Calculated properties

r²SCAN predicts that the Y 3d core level of Y6MoO12 (R-3) (reference: yttrium, in space group 194) has a binding energy from the valence band top of 154.64 eV, a binding energy shift of -1.16 eV, an initial state part of the shift of -3.49 eV and a screening part of the shift of 2.33 eV.
r²SCAN predicts that an atomically thin sheet of ordered GaTe0.5Se0.5 (2L, θ = 180°, Se atop Te) (remark: doubtful) has an ionization potential of 5.0 eV.
GGA-PBEsol predicts that Ti2Sn (P63/mmc) (+2.4% shear, axes [1-100] and [0001]) (remark: doubtful: the average over energy may be far from the value at the Fermi level itself, and can even change the other way) has a density of states within about 0.2 eV of the Fermi level of 0.610 states/eV per atom.
r²SCAN gives Sc4TiN4 (I4/m) a shear modulus of 124 GPa, a Young's modulus of 301 GPa, a Poisson ratio of 0.22, a density of 4.26 g/cm³, a hydrostatic bulk modulus of 178 GPa and a universal anisotropy index of 0.07.
DD-RSH-CAM gives a S vacancy defect in PtN2S2 (C2/m) a transition level above valence band (+2/+1) of 0.19 eV, a transition level below conduction band (+2/+1) of 2.90 eV, a transition level above valence band (+1/0) of 1.01 eV, a transition level below conduction band (+1/0) of 2.08 eV, a transition level above valence band (0/-1) of 1.88 eV and a transition level below conduction band (0/-1) of 1.21 eV.
r2SCAN+rVV10 gives a CaO2H2 (0001)/ScCl3 (0001) stack a work of separation of 0.213 J/m², a shortest distance across of 2.80 Å and an interface dipole of -0.0691 eV.
r2SCAN+U gives La3Cr2AmV2O12 (P2) a mean electron mass of 42.00 electron masses.
r²SCAN predicts that UMn4Al8 (I4/mmm) has an absorption of a small sphere in water (400 to 700 nm) of 15 μm²/μm³ and an absorption of a small sphere in water (700 to 1350 nm) of 5.2 μm²/μm³.
r2SCAN+SOC gives WC-type tantalum nitride (remark: The undoped crystal's own electrons and holes change the coefficient by 10 μV/K or more up to 10¹⁹ per cm³ at 300 K, up to 10²⁰ at 600 K and up to 10²⁰ at 900 K, and the second set's often at heavier doping and lower temperature too. Those values hang on the overlap, and on giving electrons and holes the same relaxation time. r2SCAN can close a real gap. HSE06 gives these bands no gap) a undoped carriers of each sign (300 K) of 3.1e+19 per cm³, a undoped carriers of each sign (600 K) of 5.5e+19 per cm³ and a undoped carriers of each sign (900 K) of 8.9e+19 per cm³.
HSE predicts that CaLaNb2O3N3 (Pm) has a volume of 13 Å³ per atom.
r²SCAN predicts that a dilute Sn solute in FeAl (P4/mmm) (remark: it replaces Al) has a heat of solution at saturation of 1.15 eV and a change of volume of 9.1 Å³ per solute atom.
r²SCAN gives Ti5Ni4P4 (I4/m) a colour CIELAB (L*) of 74, a colour CIELAB (a*) of 3, a colour CIELAB (b*) of 0.00 and a colour CIELAB (C*) of 3.
HSE gives Cd3Zn3S2Te4 (Cm) a shortest distance from S to its first shell of neighbours of 2.383 Å and a longest distance from S to its first shell of neighbours of 2.656 Å.
r2SCAN+rVV10 with HSE06 band edges predicts that monolayer ZrSe3 on Cr(100) (remark: the sheet didn't stay whole; this method failed a lab check: a barrier's change between two contacts, against spectra) has an electron barrier of 0.047 eV and a hole barrier of 1.177 eV.
HSE gives HfZr2Se6 (P-3m1) a calculated band gap of 1.1 eV.
r2SCAN+U+rVV10 gives TlAgFe2Br8 (C2/m) an energy above hull of 40 meV/atom, a density of 4.58 g/cm³ and a formation energy with spin-orbit coupling of -0.628 eV/atom.
r2SCAN with HSE06 band edges gives Sn on Mg's site in MgBeSn2P4 (I-4) (remark: further charges may be stable) a unpaired electrons (charge +2) of 0.00, a unpaired electrons (charge +1) of 1 and a unpaired electrons (charge 0) of 0.00.
r2SCAN+rVV10 gives Y2ScIn3Se6 (C2/m) a hole mass (normal to the ab plane) of 0.13 m_e, a hole mass (along a) of 0.38 m_e and a hole mass (along b) of 0.39 m_e.
r²SCAN predicts that Li3MnSc2S6 (C2/m) has a nearest neighbours (Mn–S) of 2.38 Å, a nearest neighbours (Sc–S) of 2.55 Å and a nearest neighbours (Li–S) of 2.59 Å.
BEEF-vdW predicts that the WNi2(10-10) surface (P6/mmm) (film 3.5 angstroms in thickness) has a net moment of 0.5 μB per atom.
r2SCAN with HSE06 band edges gives an O-on-N antisite in La5O2NS4 (C2/m) (defect formation energy minimized over growth conditions) (remark: further charges may be stable) a formation energy with Fermi level in mid gap of -0.78 eV.
GGA-PBEsol predicts that Na3TeF (Pm-3m) (ε_[111] = +3.6%, uniaxial) (remark: without LO-TO splitting) has a top optical phonon of 225 cm⁻¹.
r²SCAN gives PdAu2Zn2 (R-3m) a highest phonon energy of 25 meV.
r2SCAN with HSE06 band edges predicts that the PtSi/GaP (100) interface (remark: this method failed a lab check: a barrier's change between two contacts on one III–V crystal; this method failed a lab check: a barrier's change between two nitrides or other such compounds on Si or Ge) has an electron barrier of 1.44 eV and a hole barrier of 0.80 eV.